{"compound": "ordered Cd₀.₅Zn₀.₅S₂C₂N₂", "space_group": "I-4, #82", "method": "r²SCAN", "volume of the unit cell [Å³]": 562.0, "number of atoms in the cell": 28}
{"compound": "LiZn₃", "space_group": "P6₃/mmc, #194", "method": "PET-MAD-S 1.6 (machine-learned potential)", "cell volume [Å³]": 110.2, "number of atoms in the cell": 8}
{"compound": "SiGe₃", "space_group": "P3m1, #156", "method": "SCAN", "cell volume [Å³]": 176.7, "number of formula units Z": 2}
{"compound": "alpha-YC₂", "method": "PET-OMat-S (machine-learned potential)", "unit cell volume (Z = 2) [Å³]": 83.76}
{"compound": "CaCu", "space_group": "Pnma, #62", "method": "r2SCAN+rVV10", "unit cell volume [Å³]": 185.6, "number of formula units Z": 4}
{"compound": "ordered ZnS₀.₅Se₀.₅", "space_group": "P-4m2, #115", "method": "Stillinger-Weber (force field)", "cell volume V (4 atoms) [Å³]": 85.95, "volume per atom [Å³]": 21.49}
{"compound": "Ir₂GaGe", "space_group": "Pmn2₁, #31", "method": "PBEsol", "conventional cell volume (8 atoms) [Å³]": 123.2, "volume per atom [Å³]": 15.40}
{"compound": "Ni₂Ge₃O₈", "space_group": "C2/m, #12", "method": "r2SCAN+U", "volume of the unit cell [Å³]": 265.7, "number of formula units Z": 2, "volume per atom [Å³]": 10.22}
{"compound": "TiTa2SnH2", "space_group": "Pmmm", "method": "r²SCAN", "unit cell volume (12 atoms) [Å³]": 155.8, "volume per atom [Å³]": 12.98}
{"compound": "In2Ga2AlP5", "space_group": "R3m", "method": "GFN1-xTB (tight binding)", "conventional cell volume (hexagonal axes) [Å³]": 705.1, "number of formula units Z": 3}
{"compound": "joegoldsteinite (MnCr₂S₄)", "method": "PBE+U", "volume of the unit cell [Å³]": 1084, "number of formula units Z": 8}
{"compound": "AuGe₂", "space_group": "Cmcm, #63", "method": "r²SCAN", "volume of the conventional unit cell (Z = 4) [Å³]": 259.9}
{"compound": "Lu₂ZnSb", "space_group": "Amm2, #38", "method": "LDA", "unit cell volume [Å³]": 177.8, "number of formula units Z": 2}
{"compound": "ordered GaP₀.₅As₀.₅", "space_group": "Cm, #8", "method": "PET-MAD-S 1.6 (machine-learned potential)", "cell volume (8 atoms) [Å³]": 171.9}
{"compound": "CoRu₃Pd₄Si₄", "space_group": "I-42m, #121", "method": "PET-OMat-S (machine-learned potential)", "cell volume V (Z = 2) [Å³]": 343.5, "volume per atom [Å³]": 14.31}
{"compound": "TaNb₃S₈", "space_group": "P2/m, #10", "method": "PBEsol", "unit cell volume [Å³]": 227.6, "number of formula units Z": 1}
{"compound": "Li₉BeGe₂", "space_group": "P6/mmm, #191", "method": "r²SCAN", "volume of the conventional unit cell [Å³]": 175.4, "number of formula units Z": 1}
{"compound": "ordered Cd₀.₅Zn₀.₅Se", "space_group": "P3m1, #156", "method": "PBEsol", "cell volume [Å³]": 100.9, "number of atoms in the cell": 4}
{"compound": "RbW₂O₆", "space_group": "Fm-3m, #225", "method": "vdW-DF-cx", "cell volume (Z = 4) [Å³]": 473.9, "volume per atom [Å³]": 13.17}
{"compound": "Ba3CoC4", "space_group": "C2/m", "method": "r²SCAN", "conventional cell volume [Å³]": 338.6, "number of atoms in the cell": 16, "volume per atom [Å³]": 21.16}
{"compound": "ThRuSi₂", "space_group": "Cmcm, #63", "method": "PBEsol", "cell volume V [Å³]": 292.3, "number of atoms in the cell": 16}
{"compound": "NiFeVO₅", "space_group": "C2/c, #15", "method": "r²SCAN", "unit-cell volume [Å³]": 378.6, "number of formula units Z": 4}
{"compound": "ScSb₃S₆", "space_group": "R-3, #148", "method": "SevenNet-l3i5 (machine-learned potential)", "unit cell volume (hexagonal axes) [Å³]": 1605, "number of formula units Z": 6}
{"compound": "Y₂B", "space_group": "R-3m, #166", "method": "HSE06", "cell volume V (hexagonal axes) [Å³]": 247.2, "number of formula units Z": 3, "volume per atom [Å³]": 27.47}